Simulation summary

formula	space group	functional	remark	total magnetic moment per formula unit [μB]
rhombohedral K6TlF12	R-3	r2SCAN meta-GGA	-	3.00
monoclinic Sc2CoRuO6	C2/m	r2SCAN meta-GGA	another spin order may be lower	4.72
CoTcF6	R-3	r2SCAN+U	-	0.00
rhombohedral Zr2VW	R-3m	LDA (VWN)	-	0.00
rhombohedral TiAl8C7	R-3m	r2SCAN meta-GGA	-	0.00
orthorhombic Ba3HBr5	Amm2	r2SCAN+rVV10	-	0.00
orthorhombic Ca24Mg7PtO32	Fmmm	r2SCAN meta-GGA	-	0.00
rhombohedral Mg4Ti3TaN8	R-3m	r2SCAN meta-GGA	-	0.00
La2MgTiO6	P21/c	r2SCAN+U	-	0.00
cubic SrRuO3	Pm-3m	WC	doubtful	1.47
trigonal ZrSe2	P-3m1	HSE06+D3	-	0.00
cubic Cs2PbI4	Fd-3m	DFT (PBE)	-	0.00
rhombohedral Ba2Rh3Pd	R-3m	DFT (PBEsol)	-	0.00
monoclinic In4SeS3	Pm	r2SCAN+rVV10	-	0.00
trigonal VSiC2	P3m1	DFT (PBE)	-	0.46
CsNaCrCl6	P312	HSE06 hybrid DFT	another spin order may be lower	2.00
rhombohedral Ba16CuGe15Si16	R3	r2SCAN meta-GGA	-	0.00
CuZn4O5	I-4m2	r2SCAN meta-GGA	another spin order may be lower	1.00
trigonal Mg9W4Mo4(OH)2N16	P-3m1	r2SCAN+rVV10	-	0.00
Y2Ir3Ge5	Ibam	r2SCAN meta-GGA	-	0.00
cubic CaSc3AsSe3	Pm-3m	r2SCAN meta-GGA	-	0.00
rhombohedral OsTlBr6	R-3m	optB88-vdW	-	0.00
rhombohedral Na3YCl6	R3	r2SCAN+rVV10	-	0.00
cubic KPb15Se16	Im-3m	r2SCAN+rVV10	-	0.00
cubic WFe3	Pm-3m	r2SCAN+SOC	another spin order may be lower	3.96
cubic VNiSi	F-43m	DFT (PBEsol)	another spin order may be lower	0.88
trigonal Cs2NaMnH6	P-3m1	optB86b-vdW	another spin order may be lower	2.0
rhombohedral YMgSe2	R3m	r2SCAN meta-GGA	-	0.98
trigonal HfMn2Pt9	P-3m1	r2SCAN+SOC	another spin order may be lower	9.24
tetragonal CrAg5P	P4/mmm	r2SCAN meta-GGA	not the ground state	4.62
orthorhombic Ni5Si	Cmmm	DFT (PBEsol)	-	0.28
monoclinic MnIrO4	C2/m	HSE06+D3(BJ)	doubtful; another spin order may be lower	2.00